Calculated properties

[SevenNet-l3i5 (machine-learned potential)] Cu2CdGeSe4 (#39): unit cell volume = 765.9 Å³, number of atoms in the cell = 32, volume per atom = 23.94 Å³
[r2SCAN] Fe2Co5Ni5 (#12): unit cell volume = 260.4 Å³, number of atoms in the cell = 24, volume per atom = 10.85 Å³